r2SCAN meta-GGA run on orthorhombic V12Rh3Pt intermetallic (Pmmm, no. 47) finished: spectral extent of optical hyperbolicity = 0.00 eV, mean imaginary dielectric constant ε₂ due to interband transitions at wavelengths of 800 to 2500 nm = 68
r²SCAN+rVV10 run on orthorhombic BaTeSe2 (C222, no. 21) finished: reflectance at a wavelength of 450 nm = 32 %, reflectance at a wavelength of 550 nm = 34 %, reflectance at a wavelength of 633 nm = 36 %, reflectance at a wavelength of 650 nm = 37 %
EAM (force field) run on PtAu3 (C2/m) finished: lowest optical phonon frequency at Γ (imaginary shown as negative) = 51.41 1/cm
r²SCAN+rVV10 run on Al0.933Mn0.067Sb (F-43m), random alloy finished: energy of mixing = 8.7 meV per atom, Ω (regular solution model) = 0.279 eV per shared site, net spin magnetic moment per atom = 0.13 Bohr magnetons per atom, ρ = 4.28 g/cm³, deviation from Vegard's law, (V − V_Vegard)/V_Vegard = 0.1 %
r²SCAN+rVV10 run on tetragonal AgCuHgSnSe4 (I-4, no. 82), (0 0 1) slab, top layer Ag (out of AgHg), then 2 Se finished: electron work function = 5.65 eV
r2SCAN meta-GGA run on monoclinic CaTeO3 (calcium tellurite) (P21, no. 4) finished: C11 = 29.6 GPa, C12 = 15.5 GPa, C13 = 15.6 GPa, C22 = 97.7 GPa, C23 = 17.5 GPa, C33 = 81.2 GPa
DFT (PBEsol) run on rhombohedral barium hafnium phosphide (BaHfP2) (R-3m, no. 166) finished: mean atomic volume = 23.5 Å³/atom
DFT (PBEsol) run on tetragonal K2GeMoN4 (I-4, no. 82) finished: static relative permittivity = 15.5